DFT results

Li2MgZnAs2 (P-4m2) by PET-OMAD-S (machine-learned potential) → polycrystalline shear modulus in the Voigt-Reuss-Hill approximation 17.20 GPa, E_Hill 45.01 GPa, second-order elastic constant C11 96.00 GPa, second-order elastic constant C12 10.30 GPa, second-order elastic constant C13 15.26 GPa, second-order elastic constant C33 78.84 GPa
KBiSTe (R3m) by PBEsol → polycrystalline shear modulus in the Voigt-Reuss-Hill approximation 18.74 GPa, E_Hill 47.31 GPa, second-order elastic constant C11 64.03 GPa, second-order elastic constant C12 19.42 GPa, second-order elastic constant C13 21.00 GPa
BaSrCa4P2Sb2 (I4mm) by HSE06 → polycrystalline shear modulus in the Voigt-Reuss-Hill approximation 11.83 GPa, E_Hill 31.01 GPa, formation energy referenced to the P4mm phases of BaCa2PSb and SrCa2PSb 4.837 meV atom⁻¹, Poisson's ratio (Hill) 0.311, longitudinal wave velocity of the polycrystalline aggregate 3.720 km s⁻¹, transverse sound velocity vt of the polycrystalline aggregate 1.949 km s⁻¹
Nb3CuRh2 (C2/m) by PET-OMat-S (machine-learned potential) → polycrystalline shear modulus in the Voigt-Reuss-Hill approximation 57.64 GPa, E_Hill 157.5 GPa, highest phonon frequency at q = 0 for the cell used in the calculation 252.6 cm⁻¹, formation energy referenced to the P2/m phases of NbRh and NbCu -12.78 meV atom⁻¹, Poisson's ratio (Hill) 0.367, longitudinal wave velocity of the polycrystalline aggregate 5.327 km s⁻¹
In2Ga3Sb5 (Cm) by PET-OMat-S (machine-learned potential) → polycrystalline shear modulus in the Voigt-Reuss-Hill approximation 22.47 GPa, E_Hill 56.80 GPa, Poisson's ratio (Hill) 0.264, calculated Vickers hardness (empirical relation) 3.393 GPa, longitudinal wave velocity of the polycrystalline aggregate 3.619 km s⁻¹, transverse sound velocity vt of the polycrystalline aggregate 2.050 km s⁻¹
C6H23N3NiO7Se (P-1) by rVV10 → polycrystalline shear modulus in the Voigt-Reuss-Hill approximation 7.37 GPa, E_Hill 19.71 GPa, maximum local spin moment 1.567 Bohr magnetons, Poisson's ratio (Hill) 0.338
In3GaAs2Sb2 (Pmm2) by r2SCAN → polycrystalline shear modulus in the Voigt-Reuss-Hill approximation 27.32 GPa, E_Hill 69.86 GPa, Poisson's ratio (Hill) 0.278, calculated Vickers hardness (empirical relation) 4.126 GPa, longitudinal wave velocity of the polycrystalline aggregate 4.005 km s⁻¹, transverse sound velocity vt of the polycrystalline aggregate 2.220 km s⁻¹
BaAl2HfO6 (R-3) by r2SCAN → polycrystalline shear modulus in the Voigt-Reuss-Hill approximation 56.39 GPa, E_Hill 145.9 GPa, second-order elastic constant C11 286.9 GPa, second-order elastic constant C12 87.17 GPa, second-order elastic constant C13 38.99 GPa
TaCrGaC (P-3m1) by PET-OMat-S (machine-learned potential) → polycrystalline shear modulus in the Voigt-Reuss-Hill approximation 106.6 GPa, E_Hill 263.2 GPa, second-order elastic constant C11 288.7 GPa, second-order elastic constant C12 93.64 GPa, second-order elastic constant C13 109.6 GPa, second-order elastic constant C33 282.9 GPa
Mo2OsTe4 (P-1) by PET-OMat-S (machine-learned potential) → polycrystalline shear modulus in the Voigt-Reuss-Hill approximation 23.33 GPa, E_Hill 58.02 GPa, Poisson's ratio (Hill) 0.244, longitudinal wave velocity of the polycrystalline aggregate 2.906 km s⁻¹, transverse sound velocity vt of the polycrystalline aggregate 1.692 km s⁻¹, elastic-constant Debye temperature TD 188.7 K
ZnNi5 (Cmmm) by SevenNet-0 (machine-learned potential) → polycrystalline shear modulus in the Voigt-Reuss-Hill approximation 65.74 GPa, E_Hill 178.1 GPa, Poisson's ratio (Hill) 0.354, longitudinal wave velocity of the polycrystalline aggregate 5.728 km s⁻¹, transverse sound velocity vt of the polycrystalline aggregate 2.720 km s⁻¹, elastic-constant Debye temperature TD 407.4 K
CaRuSi3 (Cmmm) by PET-OMat-S (machine-learned potential) → polycrystalline shear modulus in the Voigt-Reuss-Hill approximation 43.37 GPa, E_Hill 112.8 GPa, Poisson's ratio (Hill) 0.300, longitudinal wave velocity of the polycrystalline aggregate 6.109 km s⁻¹, transverse sound velocity vt of the polycrystalline aggregate 3.265 km s⁻¹, elastic-constant Debye temperature TD 411.2 K